Simulation summary

Crystal, Symmetry, Method, Remark, Result
Na2Fe3F8, No. 12, r²SCAN+U, -, net magnetic moment 12.00 μB per formula unit
FeVSe2, No. 115, r²SCAN+rVV10, -, net moment per formula unit 1.0 μB
LaFe2, No. 227, HSE, -, net moment m per formula unit 4.77 Bohr magnetons
Ca3TeSe2, No. 12, r²SCAN, -, total spin moment 0.00 μB per formula unit
iron digermanide, No. 64, r²SCAN, -, magnetic moment per formula unit 0.00 μB
InGa5N4, No. 156, r²SCAN, -, total spin moment 0.00 μB/formula unit
YCoGa3, Pm-3m, r²SCAN, -, magnetic moment 0.33 μB per formula unit
Mo2MnB2, P4/mbm, r²SCAN, -, net moment per formula unit 0.00 μB
NaCoTaO4, No. 143, r²SCAN+U, -, total magnetic moment per formula unit 0.00 μB
SrCuO6I, No. 149, r²SCAN+D4, other calculations of this phase find no net moment, total spin moment per formula unit 2.00 μB
K5Na3Nb5W3O24, No. 1, r²SCAN, the magnetic order is undecided, magnetic moment per formula unit 0.35 μB
Cs2SrTe2, No. 72, r²SCAN, -, magnetic moment 0.00 μB/formula unit
SbVSe2Te2, No. 10, r²SCAN, -, total magnetic moment 0.00 μB/formula unit
strontium tetraborate, No. 31, HSE, -, magnetic moment 0.00 μB per formula unit
FePt3, No. 139, N12, -, net moment 3.97 μB/formula unit
Co2Be2Al, P4/mmm, r²SCAN, -, total magnetic moment 0.00 μB/formula unit